First-principles data

We ran r2SCAN+rVV10 on ordered Bi₂Te₁.₅Se₁.₅ (space group Cm, no. 8) and found that its specific heat capacity at constant volume c_V (T = 298 K) is 0.168 kJ/(kg K).
When enargite-type copper(I) tetrathiophosphate (-1.6% biaxial strain in the (001) plane) is calculated with B3PW91, the calculated electronic band gap is 2.6 eV.
When ordered Ga₀.₅Al₀.₅Sb (space group Pmn2₁, no. 31) is calculated with r2SCAN, the minimum optical phonon frequency ω_min at the Γ point (imaginary modes negative) is 46.02 cm⁻¹, the κ_l,avg (300 K) is 36.25 W/(m K) and the isotopically pure lattice thermal conductivity κ_pure at 300 K, averaged over x, y and z is 36.96 W/(m K).
When Ru₅Ir (space group Cmmm, no. 65) (-1% biaxial strain in the (001) plane) is calculated with PBEsol, the calculated electronic band gap is 0.0 eV.
When Amm2 KNbO3(010) on Pnma CaSnO3(001) is calculated with r2SCAN+rVV10, the ideal work of separation is 2.57 J m-2, the shortest nearest-neighbor distance across the interface is 2.05 angstrom and the interfacial dipole shift is 0.152 eV.
We ran derived from G0W0@HSE06 on Pt₅K₄I₆Cl₁₂ (space group P-1, no. 2) (start: HSE06) and found that its band gap increase from HSE06 to G0W0 is 1.07 eV.
When IrO2 on 4H-SiC(0001) is calculated with r2SCAN, the interfacial energy is -3.34 J m-2.
We ran HSE06 on CsU2O4F5 (space group Cmcm) and found that its calculated electronic band gap is 5.0 eV.